Calculated properties

| Formula | Symmetry | Case | Functional | Result |
|---|---|---|---|---|
| tetragonal F<sub>4</sub>O<sub>2</sub>Rb<sub>2</sub>Te | I4/m | under uniaxial strain of -2.25% in the [100] direction | GGA-PBEsol | median energy of the optical transitions 11.02 eV; energy relative to the unstrained cell 0.717 meV/atom; uniaxial stress, positive in tension -0.386 GPa |
| tetragonal Bi<sub>2</sub>Ca<sub>5</sub>O<sub>2</sub> | P4/mmm | - | r2SCAN meta-GGA | median energy of the optical transitions 4.116 eV |
| monoclinic AgCdCuS<sub>2</sub>Se<sub>2</sub>Sn | C2 | 1/1 SL | r2SCAN meta-GGA | median energy of the optical transitions 3.239 eV |
| monoclinic O<sub>6</sub>SnY<sub>2</sub>Zn | C2/m | external pressure of 5 GPa | r2SCAN meta-GGA | median energy of the optical transitions 9.182 eV |
| trigonal Al<sub>6</sub>GaN<sub>8</sub>Sc | P3m1 | under uniaxial strain of +3.6% in the [0001] direction | r2SCAN meta-GGA | median energy of the optical transitions 8.499 eV; energy relative to the unstrained cell 14.05 meV/atom; uniaxial stress, positive in tension 11.78 GPa |
| rhombohedral AlClS | R3m | +1.6% strain along the [11-20] axis, no transverse cell relaxation | rev-vdW-DF2 | median energy of the optical transitions 7.551 eV; energy relative to the unstrained cell 1.485 meV/atom; uniaxial stress, positive in tension 1.388 GPa |
| InGaAl4As4P2 | Cm | on the lattice of InGaAl4Sb4P2 | r2SCAN meta-GGA | median energy of the optical transitions 4.043 eV |
| LiBSe2 | I-42d | - | r2SCAN meta-GGA | median energy of the optical transitions 6.385 eV |
| trigonal ordered Cd<sub>0.625</sub>Hg<sub>0.375</sub>S | P3m1 | P3m1 atomic arrangement with 25% mixed pairs | GGA-PBEsol | median energy of the optical transitions 4.240 eV |
| trigonal AgF<sub>3</sub>Li<sub>2</sub> | P-3m1 | external pressure of 1.5 GPa | GGA-PBEsol | median energy of the optical transitions 7.915 eV |